We ran DFT-r2SCAN on BaBi2O6 (space group P-31m) and found that its volume of the conventional unit cell (Z = 1) is 157.6 Å³ and its volume per atom is 17.51 Å³.

When RuZn3 (space group Pmmm) is calculated with DFT-r2SCAN, the volume of the conventional unit cell (4 atoms) is 54.82 Å³.

We ran DFT (LDA) on rock salt HfN and found that its volume of the conventional unit cell is 89.06 Å³ and its number of atoms in the cell is 8.

When AlB5N5P (space group P-6m2) is calculated with r²SCAN+rVV10, the volume of the conventional unit cell is 147.6 Å³ and the number of formula units Z is 1.

We ran DFT-HSE06 on RhPt2Zn (space group Cmmm) and found that its volume of the conventional unit cell is 114.2 Å³ and its number of atoms in the cell is 8.

When Zr2MoMnGe2 (space group P-4m2) is calculated with DFT-r2SCAN, the volume of the conventional unit cell is 104.5 Å³ and the number of formula units Z is 1.

We ran DFT-PBEsol on MgBeSn2As4 (space group I-4) and found that its volume of the conventional unit cell is 393.8 Å³ and its number of formula units Z is 2.

We ran WC on Mo3Pt2Cu3 (space group P-4m2) and found that its volume of the conventional unit cell is 111.8 Å³ and its number of formula units Z is 1.